Computed values

compound; space group; method; result
Ge2 S1 Se1; P2_1/m; r2SCAN+rVV10; "exfoliation energy 30.1 meV/Å²; exfoliation energy 126 meV/atom; layer ionisation energy 5.25 eV; layer electron affinity 3.39 eV"
Cr1 F1 O1; Pmmn; r2SCAN+U+rVV10; "exfoliation energy 26.7 meV/Å²; exfoliation energy without the dispersion term 8.8 meV/Å²"
Ag1 Bi1 I4; P2/c; r2SCAN+D4; exfoliation energy 10.1 meV/Å²
Ge2 I6 Mn1; P-31m; r2SCAN+U+rVV10; exfoliation energy 13.2 meV/Å²
Ga2 Mg2 S4 Se1; P-3m1; r2SCAN+rVV10; "exfoliation energy 16.0 meV/Å²; exfoliation energy 22 meV/atom; layer ionisation energy 5.08 eV; layer electron affinity 4.06 eV; layer thickness between outermost nuclei 12.20 Å"
Ge1 O1; Pmn2_1; r2SCAN+rVV10; "exfoliation energy 21.9 meV/Å²; exfoliation energy 75 meV/atom; exfoliation energy without relaxing the layer 26.3 meV/Å²; layer ionisation energy 6.15 eV"
Pt3 Se1 Te5; P31m; r2SCAN+rVV10; "exfoliation energy 25.3 meV/Å²; exfoliation energy without the dispersion term 4.6 meV/Å²"
Co1 Mn1 O4; Pmc2_1; r2SCAN+U+rVV10; exfoliation energy 22.0 meV/Å²
Ce1 I2 La1 O2; P4mm; r2SCAN+rVV10; "exfoliation energy 19.7 meV/Å²; exfoliation energy 56 meV/atom; layer step in vacuum level 0.24 eV; layer net moment 1 μB per formula unit"
Cr3 O16 P4; Cccm; r2SCAN+U+rVV10; "exfoliation energy 9.9 meV/Å²; exfoliation energy 14 meV/atom; exfoliation energy from a better stacking 11.5 meV/Å²; layer states at Fermi level 0.29 per eV per atom"
Ba8PdAu3; R-3m; r2SCAN+rVV10; "exfoliation energy 29.9 meV/Å²; exfoliation energy 190 meV/atom; layer states at Fermi level 0.74 per eV per atom; layer work function 2.59 eV; layer thickness between outermost nuclei 3.40 Å"
Ag1 Ba1 I1 Se1; R-3m; r2SCAN+rVV10; "exfoliation energy 11.1 meV/Å²; exfoliation energy 26 meV/atom; layer ionisation energy 6.49 eV; layer electron affinity 4.51 eV"
CaYNi2; R3m; r2SCAN+rVV10; "exfoliation energy 75.4 meV/Å²; exfoliation energy 253 meV/atom; layer states at Fermi level 0.70 per eV per atom; layer step in vacuum level 0.12 eV; layer net moment 0.95 μB per formula unit"
NiGeS3; Amm2; r2SCAN+rVV10; "exfoliation energy 10.9 meV/Å²; exfoliation energy 45 meV/atom; exfoliation energy from a better stacking 12.2 meV/Å²; layer step in vacuum level 0.34 eV"
S3 Se1 Zr2; Pmn2_1; r2SCAN+rVV10; "exfoliation energy 16.8 meV/Å²; exfoliation energy 67 meV/atom; layer step in vacuum level 0.03 eV; layer thickness between outermost nuclei 3.05 Å"
Y2BC; C2/m; r2SCAN+rVV10; "exfoliation energy 106.1 meV/Å²; exfoliation energy 329 meV/atom; layer states at Fermi level 0.61 per eV per atom; layer work function 3.34 eV; layer net moment 0.89 μB per formula unit"
1T-TiSe2; -; r2SCAN+rVV10; exfoliation energy 21.8 meV/Å²